Computed values

Task: estimate the r2SCAN+rVV10 result for tetragonal Nb3Si2 (100) on a rhombohedral LaCuO2 (11-20) substrate (remark: this method failed a lab check: work of separation).
Answer: work of separation per unit area 1.87 J/m2

Task: estimate the r2SCAN result for TiIr2 (C2/m).
Answer: bare Drude plasma energy 4.39 eV, lowest principal unscreened plasma frequency 3.71 eV, solar-weighted absorptance of an optically thick sample 39 %, luminous transmittance T_lum for a 10 nm thin film 11 %, hyperbolic spectral bandwidth Δ(ħω) 0.00 eV and mean interband ε″ (800–2500 nm) 41

Q: What does r2SCAN give for Y2IrPdGa4 (Amm2)?
A: The orbital-resolved DOS at EF for Y 4d (eV⁻¹ per Y atom) is 0.69, the orbital-resolved DOS at EF for Ir 5d (eV⁻¹ per Ir atom) is 0.51, the orbital-resolved DOS at EF for Pd 4d (eV⁻¹ per Pd atom) is 0.18, the orbital-resolved DOS at EF for Ga 4s (eV⁻¹ per Ga atom) is 0.035 and the orbital-resolved DOS at EF for Ga 4p (eV⁻¹ per Ga atom) is 0.35.

Task: estimate the HSE06 result for RbGdTeS (R3m).
Answer: theoretical band gap 2.03 eV

Task: estimate the r2SCAN shifted to the HSE06 gap result for TlAlSn2F8 (P-1).
Answer: photon energy hν at the 1 per micron onset of direct absorption 4.48 eV, theoretical absorption edge offset above Eg 0.23 eV, photon energy hν at the 10 per micron onset of direct absorption 4.78 eV, direct absorption coefficient at 589 nm 0.00 per μm and ideal solar cell efficiency η (thickness L = 0.5 μm, direct absorption) 0.0 %

Task: estimate the r2SCAN result for AgIr2O6 (P-31m).
Answer: d ln M/d ln V 0.22 and inverse volume compressibility 77.8 GPa

Q: What does HSE06 give for K2HfH6 (P-62m)?
A: The theoretical band gap is 4.90 eV.

Q: What does r2SCAN give for PdP2 (C2/c)?
A: The frequency of the strongest IR mode is 290 cm-1, the integrated IR intensity (strongest peak) is 118 km/mol, the total IR intensity is 278 km/mol and the frequency of the highest polar LO mode is 436 cm-1.

Task: estimate the r2SCAN result for Y3RuO7 (Amm2) (for T = 300 K).
Answer: frequency at which the normalised accumulated lattice thermal conductivity reaches 50% 62 cm-1 and frequency at which the normalised accumulated lattice thermal conductivity reaches 90% 279 cm-1

Q: What does r2SCAN shifted to the HSE06 gap give for Cd2(HF2)(PF6)F2 (P-1)?
A: The 589 nm refractive index along an indicatrix axis inclined at 39° to b is 1.49, the refractive index at 589 nm at 30° to the c axis is 1.50 and the RI at 589 nm (vibration direction 17° from a) is 1.53.

Q: What does HSE06 give for CuPd5As (P4/mmm)?
A: The theoretical band gap is 0.00 eV.

Q: What does r2SCAN+rVV10 give for orthorhombic CrSBr (001) on a cubic InP (110) substrate?
A: The work of separation per unit area is 0.185 J/m2, the smallest cross-interface atomic separation is 3.70 Å and the interfacial dipole shift is 0.134 eV.

Q: What does r2SCAN+rVV10 give for BiSbAs (C2/m)?
A: The average partial charge on bismuth by Bader partitioning is 0.39 e, the average partial charge on antimony by Bader partitioning is 0.09 e and the average partial charge on arsenic by Bader partitioning is -0.48 e.

Q: What does r2SCAN+rVV10 give for TlAgBiBr5 (C2/c)?
A: The formation energy relative to the convex hull is 52 meV per atom, the cohesive energy (E_coh) is 2.66 eV atom⁻¹, the mass per unit volume is 5.77 g/cm^3 and the formation energy with SOC is -0.653 eV atom⁻¹.

Task: estimate the r2SCAN + spin-orbit coupling result for MgFeRhIr (F-43m).
Answer: mL(Mg) with spins along the a direction 0.003 μB, mL(Fe) with spins along the a direction 0.073 μB, mL(Rh) with spins along the a direction 0.022 μB and mL(Ir) with spins along the a direction 0.043 μB

Task: estimate the r2SCAN result for MgSc2HfO6 (R3) (remark: signs depend on the cell's orientation).
Answer: piezoelectric coefficient d11 0.2 pC/N, piezoelectric coefficient d14 2.4 pC/N, piezoelectric coefficient d15 -0.3 pC/N, piezoelectric coefficient d22 0.3 pC/N, piezoelectric coefficient d31 -0.2 pC/N and piezoelectric coefficient d33 -0.9 pC/N